First-principles data

At the DFT (r2SCAN) level, the praseodymium nickel oxide PrNiO3 in R-3c shows a Curie temperature (Tc) without the contribution of 4f moments of 418 K, a mean-field ordering temperature excluding 4f moments of 741 K, a Curie-Weiss temperature ΘCW (4f moments not included) of 741 K and a bandwidth of spin-wave excitations of 1040 meV.
At the DFT (r2SCAN) level, a hole trapped by its own lattice distortion in AsCdPSi in Cc (remark: no self-trapped carrier was found) shows a self-trapping energy of 0.00 eV.
According to r²SCAN+rVV10, a fcc Cu(110)/hexagonal SrIn2P2(0001) stack has a minimum atom–atom distance between film and substrate of 2.54 Å and an interface dipole of 0.0331 eV.
At the HSE06 + SOC level, cadmium diarsenide in I4122 shows an undoped electrical conductivity over relaxation time at 600 K of 0.00060 ×10¹⁸ per Ω m s and an undoped electrical conductivity over relaxation time at 900 K of 0.026 ×10¹⁸ per Ω m s.
According to hybrid DFT (HSE06), AlB2-type HfB2 in P6/mmm (+3% uniaxial strain along [11-20]) (remark: without LO-TO splitting) has an ω_max(Γ) of 822 cm⁻¹.
According to r²SCAN+SOC, an ultrathin sheet of niobium rhodium sulfide Nb2RhS6 in C2/m (layer number N = 1) (remark: doubtful: it includes the strain energy of another functional's geometry) has a heat of formation of -1.0 eV atom⁻¹.
According to r²SCAN+rVV10, the Ca-In-Bi compound Ca2In3Bi3 in Pmmm has a 3d-projected local density of states at the Fermi level per eV per calcium atom of 0.26, a 5s-projected local density of states at the Fermi level per eV per indium atom of 0.13, a 5p-projected local density of states at the Fermi level per eV per indium atom of 0.30, a 6s-projected local density of states at the Fermi level per eV per bismuth atom of 0.032 and a 6p-projected local density of states at the Fermi level per eV per bismuth atom of 0.42.
At the r²SCAN shifted to the HSE06 gap level, cesium tin fluoride in Pnma shows an index of refraction along a at a wavelength of 589 nm of 1.65, a refractive index along the b axis at 589 nm of 1.73 and a refractive index for 589 nm light polarised parallel to the c-axis of 1.72.
At the r²SCAN+rVV10 level, the (0001) surface of K3Cu3P2 in R-3m (remark: may be polar) shows an E_surf of 0.6 J/m^2.
At the HSE06 + SOC level, n-type conduction in Cu2GeHgS2Te2 in Fmm2 shows a Seebeck coefficient at room temperature and a carrier concentration of 1e+18 cm⁻³ of -303 μV/K, a Seebeck coefficient at room temperature and a carrier concentration of 1e+19 cm⁻³ of -129 μV/K and a Seebeck coefficient at room temperature and a carrier concentration of 1e+20 cm⁻³ of -44 μV/K.
At the DFT (r2SCAN) level, the aluminum rhodium oxide AlRhO2 in P63/mmc shows an unscreened intraband plasma energy of 5.87 eV, a minimum principal-axis bare plasma energy ħω_p,min of 1.08 eV, a lowest plasmon frequency of 5.39 eV, a localised surface plasmon Q factor (−ε1/ε2) for 633 nm light of 1.6 and a solar absorptance of an opaque sample of 40 %.
According to r²SCAN+U+rVV10, Ga2VCl8 in C2/c has a normalized first moment of the occupied Cl 3p projected density of states about the VBM of -3.31 eV.
At the DFT (r2SCAN) level, Cs2Rb2KCuSb2 in R-3m (-2% biaxial strain in the (10-10) plane) shows an effective mass of electrons of 0.23 m0.
According to DFT (r2SCAN), the La-Y-Pt-Zn compound LaYPtZn in Amm2 has an Im ε_inter at ħω = 3 eV of 8.1 and an Im ε_inter at ħω = 5 eV of 6.5.
At the DFT (r2SCAN) level, Sc3AsSe in R3m (remark: the magnetic order is undecided) shows a total magnetic moment per atom of 0.3 μB/atom.
At the DFT (r2SCAN) level, AsF5Fr2O in I4mm shows a first-neighbor distance r(As–O) of 1.66 Å, a first-neighbor distance r(As–F) of 1.81 Å and a first-neighbor distance r(Fr–O) of 3.25 Å.
At the DFT (PBEsol) level, the Ni-Cu compound Ni3Cu in R-3m shows an intrinsic resistivity at 300 K of 2 uOhm cm.
At the DFT (r2SCAN) level, NiRh4Zn5 in P4/mmm shows a λ of 0.16, a percentage of the electron-phonon coupling constant λ from the three lowest branches of 29 %, a SC transition temperature (Tc) of 0.00 K, a Tc^aniso of 0.00 K, a γ (with electron-phonon mass enhancement) of 11 mJ/(K² mol of formula units) and a spin-summed Fermi-level DOS of 0.41 per eV per atom.
At the r²SCAN+rVV10 shifted to the HSE06 gap level, Tl3InO3 in P21/m shows a refractive index extrapolated to infinite wavelength of 2.77, an ε∞ of 7.70, an index of refraction at 589 nm of 3.34, a birefringence Δn at long wavelengths of 0.213, a birefringence (λ = 589 nm) of 0.563 and a threshold energy for direct absorption of 1 per micrometer of 2.01 eV.
At the r²SCAN and r²SCAN+rVV10 level, the barium silver indium telluride BaAgInTe3 in P21/m shows a highest polar longitudinal optical phonon frequency of 187 cm⁻¹.
According to r²SCAN+rVV10, P-3m1 Sb2Te(0001) on P21/c La2SiO5(100) (remark: this method failed a lab check: work of separation) has an interface separation energy of 0.38 J/m^2.
At the DFT (r2SCAN) level, the (011) surface of Y4Pd3Ge in Pmm2 (ending in Pd over Pd, Y, Y and Ge) shows a WF of 3.8 eV.
According to r²SCAN+rVV10, Fm-3m PbTe(110) on Pm-3m KMgH3(110) has an interface separation energy of 0.556 J/m^2, a minimum atom–atom distance between film and substrate of 2.24 Å and an interface dipole of 0.694 eV.
At the r²SCAN+rVV10 level, amorphous TiZnNbOx (Ti:Zn:Nb = 47:34:19) (remark: a learned potential made the glass) shows a minimum thermal conductivity at room temperature (Cahill-Pohl model) of 1.1 W/m-K, a high-temperature minimum thermal conductivity (Cahill model) of 1.2 W/m-K, a longitudinal sound velocity of 5.68 km/s and a transverse speed of sound of 2.95 km/s.
According to DFT (r2SCAN), the La-In-Al compound La3In4Al2 in C2/m has a hyperbolic spectral bandwidth Δ(ħω) of 0.00 eV and a mean imaginary dielectric constant ε₂ due to interband transitions at wavelengths of 800 to 2500 nm of 33.
According to hybrid DFT (HSE06), the rubidium cesium oxide RbCsO in F-43m has a calculated lowest direct band-gap energy E_dir of 3.426 eV and a median optical transition energy of 8.454 eV.
At the DFT (r2SCAN) level, the Rh-Pt compound RhPt2 in I4/mmm shows an incompressibility of 251 GPa.
According to DFT (r2SCAN), the Mg-Hf-Ni-Ir compound MgHfNiIr in F-43m has a real part of the dielectric function at 633 nm of -2.0 and an absorptive part ε2 of the complex permittivity for 633 nm light of 8.4.
According to r²SCAN+rVV10, P41212 Ti5Si4(001) on Fm-3m Co(100) has an interface separation energy of 4.04 J/m^2, a minimum atom–atom distance between film and substrate of 2.28 Å and a Φ(Ti5Si4) − Φ(Co) of -0.01 eV.
At the DFT (r2SCAN) level, gallium(II) sulfide in R3m shows an incompressibility of 25 GPa. In experiments on GaS (P63/mmc), the bulk modulus is 37 GPa.
At the DFT (r2SCAN) level, the lanthanum copper phosphide LaCu5P3 in Cmcm shows a CIE 1976 lightness of 76, a CIELAB a* of -4, a color parameter b* of 2 and a chroma in the CIE L*a*b* colour space of 5.
According to DFT (PBEsol), Ba2SrRuO6 in R-3 has an a-axis lattice constant of 6.070 Å, a unit cell dimension c of 14.33 Å, a D_calc of 6.096 g cm⁻³ and an average nearest-neighbor distance ⟨dNN⟩ of 2.115 Å.